Computed values

r2SCAN gives Ca4AuInN2 (space group Amm2) a N(E$_F$) with SOC of 0.21 per eV per atom.
r²SCAN+rVV10 gives CsSnI$_4$ (space group No. 63) a N(E$_F$) with SOC of 0.25 per eV per atom.
r2SCAN gives Ti$_8$GaSb$_2$ (space group No. 12) a N(E$_F$) with SOC of 0.52 per eV per atom.
r2SCAN predicts that DyPt2In (space group P63/mmc) has a N(E$_F$) with SOC of 0.54 per eV per atom.
r2SCAN predicts that CaIrZnIn (space group C2/m) has a N(E$_F$) with SOC of 0.51 per eV per atom.
r²SCAN+rVV10 gives Sr2Pd2Sb3 (space group Cmcm) a N(E$_F$) with SOC of 0.32 per eV per atom.
r2SCAN gives BaAgAuZn (space group R3m) a N(E$_F$) with SOC of 0.45 per eV per atom.
r2SCAN gives Hf$_2$VPd$_4$As$_4$ (space group No. 6) a N(E$_F$) with SOC of 0.28 per eV per atom.
r2SCAN gives Ta$_3$Zn$_2$N (space group No. 213) a N(E$_F$) with SOC of 0.17 per eV per atom and an atomisation energy per atom including spin-orbit effects of 5.66 eV/atom.
r2SCAN predicts that Ti$_2$CoPt$_2$CuZn$_2$ (space group No. 115) has a N(E$_F$) with SOC of 0.49 per eV per atom and an atomisation energy per atom including spin-orbit effects of 4.47 eV/atom.
r2SCAN predicts that Zr$_4$C$_2$TeSe (space group No. 187) has a N(E$_F$) with SOC of 0.20 per eV per atom.
r2SCAN gives Ir$_2$Zn$_2$B (space group No. 127) a N(E$_F$) with SOC of 0.38 per eV per atom and an atomisation energy per atom including spin-orbit effects of 4.68 eV/atom.
r2SCAN gives BaNi$_2$Sn$_2$ (space group No. 129) a N(E$_F$) with SOC of 0.68 per eV per atom.
r²SCAN+rVV10 gives Mg$_7$Bi$_3$N$_2$ (space group No. 65) a N(E$_F$) with SOC of 0.23 per eV per atom.
r2SCAN gives Ba$_6$IrAg$_2$ (space group No. 14) a N(E$_F$) with SOC of 0.68 per eV per atom.
r2SCAN gives face-centered cubic Ac a N(E$_F$) with SOC of 1.78 per eV per atom.